Computed values

| crystal | symmetry | system | method | remark | result |
|---|---|---|---|---|---|
| MnP4 | Cc, #9 | As dopant on a P site, site 4a at 0.2 0.25 0.44 | r2SCAN with HSE06 band edges | - | PL FWHM (300 K, hole capture, initial charge -1) 0.36 eV |
| sillenite Bi12SiO20 | - | N dopant on an O site, site 8c at 0.2 0.2 0.2 | r2SCAN with HSE06 band edges | further charges may be stable | emission FWHM at 300 K for electron capture in charge state 0 0.57 eV |
| Sr2HfO4 | I41/acd | O vacancy, site 16d at 0 0.25 0.29 | r2SCAN with HSE06 band edges | further charges may be stable; The perfect crystal gains by a distortion that a defect or a carrier set off in another calculation, so it is probably unstable at 0 K, and these numbers are for the undistorted form | PL FWHM (300 K, hole capture, initial charge +1) 0.59 eV |
| orthorhombic BaTiO3 | - | Cl dopant on an O site, site 4e at 0.5 0.24 0.27 | HSE06 hybrid DFT | further charges may be stable; By its imaginary polar vibration the perfect crystal would distort at 0 K, and these numbers are for the undistorted form | PL FWHM (300 K, hole capture, initial charge 0) 0.68 eV |
| Ca2PtSnO6 | P2_1/c, #14 | Pt antisite on the Sn site | r2SCAN with HSE06 band edges | - | PL FWHM (300 K, hole capture, initial charge -1) 0.37 eV |
| Ca3Zn3Te2O12 | Ia-3d | Li on Ca's site | r2SCAN with HSE06 band edges | further charges may be stable | emission FWHM at 300 K for electron capture in charge state 0 0.65 eV |
| AlN | - | La dopant on an Al site | DD-RSH-CAM | further charges may be stable | emission FWHM at 300 K for electron capture in charge state +1 0.62 eV |
| cubic BaSnO3 | Pm-3m | interstitial O | r2SCAN with HSE06 band edges | - | emission FWHM at 300 K for electron capture in charge state +1 0.68 eV |